Computed values

When tetragonal Ga$_{2}$S$_{2}$Te in I4$_{1}$md, No. 109 is calculated with the Bethe-Salpeter equation for an X-ray absorption spectrum (on r2SCAN's bands), the σ$_{abs}$ at the first S K-edge XAS peak (BSE) is 0.39 Mb.